Q: What does r2SCAN+rVV10 give for ordered Cs₀.₂₅Rb₀.₇₅I [Cmmm, orthorhombic]?
A: The mean Bader charge on cesium atoms is 0.80 e, the mean Bader charge on rubidium atoms is 0.83 e and the mean Bader charge on iodine atoms is -0.82 e.

Task: estimate the r²SCAN result for a Sn₅InMg₄(001) slab [P4/mmm, tetragonal] (Sn-terminated, with Mg, Sn, Mg, Sn, Mg, Sn and Mg beneath).
Answer: work function φ 4.51 eV

Q: What does HSE06 with spin–orbit coupling give for CuAu-I ordered In₀.₅Ga₀.₅As?
A: The intrinsic a-axis conductivity normalised by the relaxation time τ at 300 K is 6.4e-06 ×10¹⁸ per Ω m s, the intrinsic a-axis conductivity normalised by the relaxation time τ at 600 K is 0.0073 ×10¹⁸ per Ω m s, the intrinsic a-axis conductivity normalised by the relaxation time τ at 900 K is 0.098 ×10¹⁸ per Ω m s, the σcc/τ at zero doping and T = 300 K is 5.1e-06 ×10¹⁸ per Ω m s, the σcc/τ at zero doping and T = 600 K is 0.0060 ×10¹⁸ per Ω m s and the σcc/τ at zero doping and T = 900 K is 0.082 ×10¹⁸ per Ω m s.

Q: What does r²SCAN give for antiperovskite Yb3SnO [Pm-3m]?
A: The unscreened plasma energy of the conduction electrons is 0.93 eV, the lowest plasmon energy ħω_pl is 9.74 eV, the solar absorptance of an opaque sample is 57 %, the VLT (10 nm film) is 37 % and the average interband contribution to Im(ε) in the 800–2500 nm range is 18.

Q: What does r2SCAN with spin–orbit coupling give for ScNa₂RbBr₆ [R3, rhombohedral]?
A: The valence-band spin splitting Δv is 0.00 meV and the conduction-band spin splitting is 3 meV.

Q: What does r²SCAN give for Nb₃Ba₂TlO₁₀ [P4/mmm, tetragonal]?
A: The in-plane electron effective mass m*ab is 0.30 m₀.

Q: What does r2SCAN+U give for Cr₂MnZnF₈ [C2/m, monoclinic]?
A: The ratio of bulk modulus to shear modulus is 3.40, the P-wave velocity VP is 5.61 km s⁻¹, the shear wave velocity is 2.58 km s⁻¹, the average speed of sound is 2.91 km s⁻¹, the characteristic Debye temperature Θ is 372 K and the minimum lattice thermal conductivity is 1.1 W/m-K.

Q: What does r²SCAN give for hydrogen interstitial at the interface between CoSi₂(001) and Si₀.₅Ge₀.₅(001) (areal density 1.62 × 10¹⁴ cm⁻²) (remark: a nearly equal site gives another shift; an idealized interface; this method failed its lab check)?
A: The Schottky barrier height for electrons, φBn is 0.51 eV and the Schottky barrier height to p-type material, φBp is 0.09 eV.